Computed values

Crystal	Symmetry	Theory	HSE06+D4 adsorption energy of oxygen [eV]
LaNi3Rh2 (110) surface	Cmmm, orthorhombic	the study of adsorption in HSE06+D4 (starting from r²SCAN's structures)	-0.97